DFT results

TaRu3Al2 (Cmmm) by r²SCAN → electron-phonon coupling constant λ 0.161, electrons' mean free path at 300 K 21.84 nm
InAuSn (F-43m), on the lattice of InNiSn by r²SCAN → electron-phonon coupling constant λ 0.344, electrons' mean free path at 300 K 16.22 nm
Sr2CdAu (Amm2) by r²SCAN → electron-phonon coupling constant λ 0.331, electrons' mean free path at 300 K 8.363 nm
AgCu3 (Pmmm) by r²SCAN → electron-phonon coupling constant λ 0.155, electrons' mean free path at 300 K 34.30 nm
TiZr$_{2}$TaN$_{4}$ (Pmm2, #25), at the lattice parameters of HfZr$_{2}$TiN$_{4}$ by GGA-PBEsol → electron-phonon coupling constant λ 0.461, electrons' mean free path at 300 K 5.991 nm
ScTa5 (Cmmm), on the lattice of ScMo5 by r²SCAN → electron-phonon coupling constant λ 1.729, electrons' mean free path at 300 K 1.525 nm
Zr2C (Fd-3m), on the lattice of Ti2C by r²SCAN → electron-phonon coupling constant λ 0.356, electrons' mean free path at 300 K 6.301 nm
SrPd7 (Fm-3m) by r²SCAN → electron-phonon coupling constant λ 0.312, electrons' mean free path at 300 K 6.224 nm